Crystal & Space group & Theory & Result \\
\hline
CsBiCrCl$_6$ & No. 5 & r²SCAN+U+rVV10 shifted to the HSE06 gap & onset of direct absorption at 1 per μm 3.32 eV; computed onset above band gap 0.06 eV; onset of direct absorption at 10 per μm 5.76 eV; direct absorption at 589 nm 0.00 per μm; efficiency of an ideal solar cell 0.5 μm thick by direct absorption 0.7 % \\
RbCuHgSe$_2$ & No. 13 & r²SCAN+rVV10 & energy above hull 63 meV/atom; cohesive energy 2.81 eV/atom; density 6.17 g/cm³; formation energy with spin-orbit coupling -0.587 eV/atom \\
Eu2MgNpO6 & C2/m & r²SCAN+U & plasma frequency 0.46 eV; rms Fermi velocity 0.28 ×10⁵ m/s; resistivity times mean free path 70.9 ×10⁻¹⁶ Ω m²; lowest plasma frequency 0.38 eV; highest plasma frequency 0.55 eV; resistivity times mean free path along best axis 53.8 ×10⁻¹⁶ Ω m² \\
Sc$_7$Ir$_2$S$_2$ & No. 44 & r²SCAN & volume 19.4 Å³ per atom \\